According to SevenNet-l3i5+D3(BJ) (machine-learned potential), In3Ga2N2Sb3 in C2, No. 5 has a cell volume of 473.9 Å³ and a number of formula units Z of 2.
At the r²SCAN level, half-Heusler ZrNiGe in F-43m shows a unit cell volume of 200.9 Å³ and a number of formula units Z of 4.
According to PET-OMat-S (machine-learned potential), MoWPt4 in P6/mmm, No. 191 has a unit-cell volume of 93.57 Å³ and a number of formula units Z of 1.
At the MEAM (force field) level, wurtzite silicon carbide shows a unit cell volume (Z = 2) of 41.40 Å³.
At the r²SCAN+U level, CuMn7(PO4)12 in P1 shows a conventional cell volume (Z = 1) of 773.2 Å³ and a volume per atom of 11.37 Å³.
According to r²SCAN, Ca3UNp2N6 in C2/m, No. 12 has a unit-cell volume of 366.7 Å³ and a number of formula units Z of 2.
According to PET-MAD-S 1.6 (machine-learned potential), Mg3WS6 in Fm-3m has a unit cell volume (Z = 4) of 856.4 Å³.
According to r²SCAN, omeiite (OsAs2) in Pnnm has a volume of the conventional unit cell (Z = 2) of 102.4 Å³.
At the r²SCAN level, Ag2HgCl4 in P21/m, No. 11 shows a unit cell volume of 349.3 Å³, a number of atoms in the cell of 14 and a volume per atom of 24.95 Å³.
At the r²SCAN level, Ra2AuO3 in Immm, No. 71 shows a conventional cell volume of 238.4 Å³ and a number of atoms in the cell of 12.
At the MACE-MPA-0 (machine-learned potential) level, LaNiGa5 in P4/mmm shows a unit cell volume (Z = 1) of 134.2 Å³ and a volume per atom of 19.17 Å³.
At the PET-OMAD-S (machine-learned potential) level, HfTiN2 in P4/nmm, No. 129 shows a unit cell volume of 83.89 Å³ and a number of atoms in the cell of 8.